Calculated properties

CrB-type NdPt by r2SCAN => states at the Fermi level per eV per atom of its element (Nd 5d) 0.80, states at the Fermi level per eV per atom of its element (Pt 5d) 0.13
CuRhZr2 (Amm2) by r2SCAN => states at the Fermi level per eV per atom of its element (Zr 4d) 1.13, states at the Fermi level per eV per atom of its element (Rh 4d) 0.32, states at the Fermi level per eV per atom of its element (Cu 3d) 0.16
SrCu2Al2 (P4/nmm) by r2SCAN => states at the Fermi level per eV per atom of its element (Sr 4d) 0.62, states at the Fermi level per eV per atom of its element (Cu 3d) 0.10, states at the Fermi level per eV per atom of its element (Al 3p) 0.63
Ni4SnZn3 (I4/mmm) by r2SCAN => states at the Fermi level per eV per atom of its element (Ni 3d) 0.77, states at the Fermi level per eV per atom of its element (Zn 3d) 0.011, states at the Fermi level per eV per atom of its element (Sn 5s) 0.054, states at the Fermi level per eV per atom of its element (Sn 5p) 0.44
AsBaPRh2 (I4mm) by r2SCAN => states at the Fermi level per eV per atom of its element (Ba 5d) 0.69, states at the Fermi level per eV per atom of its element (Rh 4d) 0.74, states at the Fermi level per eV per atom of its element (As 4s) 0.041, states at the Fermi level per eV per atom of its element (As 4p) 0.51, states at the Fermi level per eV per atom of its element (P 3p) 0.34
Pd2SnU (Pnma) by r2SCAN => states at the Fermi level per eV per atom of its element (U 6d) 0.52, states at the Fermi level per eV per atom of its element (U 5f) 1.52, states at the Fermi level per eV per atom of its element (Pd 4d) 0.24, states at the Fermi level per eV per atom of its element (Sn 5s) 0.022, states at the Fermi level per eV per atom of its element (Sn 5p) 0.37
Br6K3Mg (Cmc21) by r2SCAN+rVV10 => states at the Fermi level per eV per atom of its element (Br 4p) 0.10
TiV3W4 (Pmmm) by r2SCAN => states at the Fermi level per eV per atom of its element (Ti 3d) 1.15, states at the Fermi level per eV per atom of its element (V 3d) 0.86, states at the Fermi level per eV per atom of its element (W 5d) 0.83
CrCs2Pu2Se6 (C2/m) by r2SCAN+rVV10 => states at the Fermi level per eV per atom of its element (Cr 3d) 0.088, states at the Fermi level per eV per atom of its element (Pu 6d) 0.071, states at the Fermi level per eV per atom of its element (Pu 5f) 3.03, states at the Fermi level per eV per atom of its element (Se 4p) 0.074
Ag2FeY5 (Pbam) by r2SCAN => states at the Fermi level per eV per atom of its element (Y 4d) 0.91, states at the Fermi level per eV per atom of its element (Fe 3d) 0.57, states at the Fermi level per eV per atom of its element (Ag 4d) 0.053
CaCdPt (Pnma) by r2SCAN => states at the Fermi level per eV per atom of its element (Ca 3d) 0.26, states at the Fermi level per eV per atom of its element (Pt 5d) 0.13, states at the Fermi level per eV per atom of its element (Cd 4d) 0.007
Au4Cu5Mn (C2/m) by r2SCAN => states at the Fermi level per eV per atom of its element (Mn 3d) 0.30, states at the Fermi level per eV per atom of its element (Cu 3d) 0.085, states at the Fermi level per eV per atom of its element (Au 5d) 0.088
FeIr2 (I4/mmm) by r2SCAN => states at the Fermi level per eV per atom of its element (Fe 3d) 0.60, states at the Fermi level per eV per atom of its element (Ir 5d) 0.89
Zr2Ti5Co2Ni (P4/mbm) by r2SCAN => states at the Fermi level per eV per atom of its element (Zr 4d) 1.00, states at the Fermi level per eV per atom of its element (Ti 3d) 0.91, states at the Fermi level per eV per atom of its element (Co 3d) 0.34, states at the Fermi level per eV per atom of its element (Ni 3d) 0.57
CoGa2 (Cmcm) by r2SCAN => states at the Fermi level per eV per atom of its element (Co 3d) 0.53, states at the Fermi level per eV per atom of its element (Ga 4s) 0.021, states at the Fermi level per eV per atom of its element (Ga 4p) 0.11
Ba4Nb3O12Sc (Im-3m) by r2SCAN => states at the Fermi level per eV per atom of its element (Ba 5d) 0.051, states at the Fermi level per eV per atom of its element (Sc 3d) 0.29, states at the Fermi level per eV per atom of its element (Nb 4d) 1.36, states at the Fermi level per eV per atom of its element (O 2p) 0.061
C4MoNTi4 (R-3m) by r2SCAN => states at the Fermi level per eV per atom of its element (Ti 3d) 0.46, states at the Fermi level per eV per atom of its element (Mo 4d) 0.65, states at the Fermi level per eV per atom of its element (C 2p) 0.17, states at the Fermi level per eV per atom of its element (N 2p) 0.093
BPt2Rh4Sn2 (I4/mmm) by r2SCAN => states at the Fermi level per eV per atom of its element (Rh 4d) 1.01, states at the Fermi level per eV per atom of its element (Pt 5d) 0.64, states at the Fermi level per eV per atom of its element (Sn 5s) 0.003, states at the Fermi level per eV per atom of its element (Sn 5p) 0.017, states at the Fermi level per eV per atom of its element (B 2p) 0.009
InMg3Te4 (I-42m) by r2SCAN+rVV10 => states at the Fermi level per eV per atom of its element (In 5s) 1.23, states at the Fermi level per eV per atom of its element (In 5p) 0.063, states at the Fermi level per eV per atom of its element (Te 5s) 0.028, states at the Fermi level per eV per atom of its element (Te 5p) 0.43
IrNb6Ru (Pm-3) by r2SCAN => states at the Fermi level per eV per atom of its element (Nb 4d) 0.49, states at the Fermi level per eV per atom of its element (Ru 4d) 0.39, states at the Fermi level per eV per atom of its element (Ir 5d) 0.32
ZrNiPtIn (F-43m) by r2SCAN => states at the Fermi level per eV per atom of its element (Zr 4d) 0.83, states at the Fermi level per eV per atom of its element (Ni 3d) 0.90, states at the Fermi level per eV per atom of its element (Pt 5d) 0.34, states at the Fermi level per eV per atom of its element (In 5s) 0.033, states at the Fermi level per eV per atom of its element (In 5p) 0.37
AlSr2Zn2 (C2/m) by r2SCAN => states at the Fermi level per eV per atom of its element (Sr 4d) 0.66, states at the Fermi level per eV per atom of its element (Zn 3d) 0.009, states at the Fermi level per eV per atom of its element (Al 3p) 0.75
As4HfNi4TiZr (Pm) by r2SCAN => states at the Fermi level per eV per atom of its element (Hf 5d) 0.26, states at the Fermi level per eV per atom of its element (Zr 4d) 0.29, states at the Fermi level per eV per atom of its element (Ti 3d) 0.52, states at the Fermi level per eV per atom of its element (Ni 3d) 0.19, states at the Fermi level per eV per atom of its element (As 4s) 0.005, states at the Fermi level per eV per atom of its element (As 4p) 0.065
SrPb2OsO6 (P21/c) by r2SCAN => states at the Fermi level per eV per atom of its element (Sr 4d) 0.035, states at the Fermi level per eV per atom of its element (Pb 6s) 0.045, states at the Fermi level per eV per atom of its element (Pb 6p) 0.060, states at the Fermi level per eV per atom of its element (Os 5d) 0.93, states at the Fermi level per eV per atom of its element (O 2p) 0.19